We ran DFT (PBEsol) on BaAuGe [P-6m2] and found that its phonon-limited resistivity at 300 K along the best direction is 58.02 μΩ cm, its ratio of the highest to the lowest resistivity by direction is 6.77, its phonon-limited resistivity at 77 K by Ziman's formula is 18.42 μΩ cm, its rise of the phonon-limited resistivity with temperature at 300 K is 0.34 % per K, its Drude lifetime of the electrons at 300 K is 3.7 fs and its plasma energy in PBEsol is 4.06 eV. We ran DFT (PBEsol) on NaLiNiH4 [Pmmm] and found that its phonon-limited resistivity at 300 K along the best direction is 4.37 μΩ cm, its ratio of the highest to the lowest resistivity by direction is 9.16, its phonon-limited resistivity at 77 K by Ziman's formula is 0.87 μΩ cm, its rise of the phonon-limited resistivity with temperature at 300 K is 0.50 % per K, its Drude lifetime of the electrons at 300 K is 75.2 fs and its plasma energy in PBEsol is 2.51 eV.